DFT results

When B$_{4}$IrNb$_{4}$ in Immm is calculated with DFT (r2SCAN) (remark: the magnetic order is undecided), the total magnetic moment per formula unit is 0.29 μB. When Ni$_{2}$Sc$_{2}$Sn in P4/mbm is calculated with DFT (PBEsol), the total magnetic moment per formula unit is 0.00 μB. When InRhZr$_{2}$ in P4/mmm is calculated with DFT (r2SCAN), the total magnetic moment per formula unit is 0.00 μB. We ran DFT (PBE) on Ba$_{2}$Cl$_{2}$O$_{4}$Pt$_{3}$ in I4/mmm and found that its total magnetic moment per formula unit is 0.00 μB. We ran DFT (PBEsol) on CrPPd$_{5}$ in P4/mmm (remark: other calculations of this phase find no net moment) and found that its total magnetic moment per formula unit is 3.42 μB. We ran r²SCAN+U on Ca$_{3}$Cr$_{2}$O$_{7}$ in Cmc2$_{1}$ and found that its total magnetic moment per formula unit is 0.00 μB. When FeMn$_{5}$Sn$_{2}$ in Amm2 is calculated with DFT (PBEsol) (remark: another spin order may be lower), the total magnetic moment per formula unit is 9.70 μB. We ran rev-vdW-DF2 on molybdenum tetrachloride in Cmmm and found that its total magnetic moment per formula unit is 0.00 μB.